{"compound": "TaMnLaCaO6", "space_group": "Pc", "method": "r²SCAN+U", "volume of the unit cell [Å³]": 257.0, "number of formula units Z": 2}
{"compound": "CoSrSi", "space_group": "P4/nmm", "method": "r²SCAN+rVV10", "conventional cell volume [Å³]": 135.0, "number of atoms in the cell": 6}
{"compound": "Sc4P3S", "space_group": "Pm-3m", "method": "r2SCAN meta-GGA", "unit cell volume [Å³]": 147.8, "number of atoms in the cell": 8}
{"compound": "Bi4Mg4RbK3", "space_group": "I4mm", "method": "HSE06 hybrid DFT", "conventional cell volume [Å³]": 825.5, "number of atoms in the cell": 24}